Simulation summary

Formula & Space group & Case & Method & Remark & Result \\
\hline
triclinic SrMgCrP2O8 & #2 & T = 600 K & r2SCAN+U & - & lattice contribution to the thermal conductivity parallel to a 1.3 W/(m K); κL along b 1.4 W/(m K); c-axis lattice thermal conductivity 1.2 W/(m K) \\
pyrite-type tin(IV) oxide & - & T = 600 K & DFT-r2SCAN & - & κL 9.2 W/(m K); monoisotopic lattice thermal conductivity 9.4 W/(m K); lattice thermal conductivity of a polycrystal with 100 nm grains 6.6 W/(m K); lattice thermal diffusivity 2.7 mm²/s; ρc_v 3.44 MJ/(m³ K); anharmonic phonon linewidth as a percentage of phonon frequency (weighted by heat capacity) 2.3 \\
Ag2HgSiTe4 & I-42m & at 300 K & r2SCAN+rVV10 & - & lattice contribution to the thermal conductivity parallel to a 0.47 W/(m K); κL along b 0.47 W/(m K); c-axis lattice thermal conductivity 0.39 W/(m K) \\
trigonal calcium magnesium arsenide CaMg5As4 & #164 & T = 600 K & DFT-r2SCAN & - & κL 1.1 W/(m K); monoisotopic lattice thermal conductivity 1.1 W/(m K); lattice thermal conductivity of a polycrystal with 100 nm grains 1.0 W/(m K); lattice thermal diffusivity 0.62 mm²/s; ρc_v 1.83 MJ/(m³ K); anharmonic phonon linewidth as a percentage of phonon frequency (weighted by heat capacity) 7.4 \\
L12 IrMn3 & #221 & T = 600 K & DFT-r2SCAN & These force constants put the top of the spectrum at 283 cm⁻¹, where frozen waves give 303, so the fit is doubtful; metallic, and in good metals electrons carry most of the heat; the lattice part leaves out scattering by electrons, so may be too high & κL 5.7 W/(m K); monoisotopic lattice thermal conductivity 5.7 W/(m K); lattice thermal conductivity of a polycrystal with 100 nm grains 4.8 W/(m K); lattice thermal diffusivity 1.9 mm²/s; ρc_v 2.93 MJ/(m³ K); anharmonic phonon linewidth as a percentage of phonon frequency (weighted by heat capacity) 1.8 \\
tetragonal ZnLaPO & #129 & T = 300 K & DFT-r2SCAN & - & lattice contribution to the thermal conductivity parallel to a 10 W/(m K); κL along b 10 W/(m K); c-axis lattice thermal conductivity 3.7 W/(m K) \\
hexagonal dysprosium nickel gallium sulfide Dy3NiGaS7 & #173 & T = 300 K & DFT-r2SCAN & - & lattice contribution to the thermal conductivity parallel to a 1.4 W/(m K); κL along b 1.4 W/(m K); c-axis lattice thermal conductivity 2.5 W/(m K) \\
2H-gallium monoarsenide & - & T = 600 K & DFT-r2SCAN & - & lattice contribution to the thermal conductivity parallel to a 17 W/(m K); κL along b 17 W/(m K); c-axis lattice thermal conductivity 16 W/(m K) \\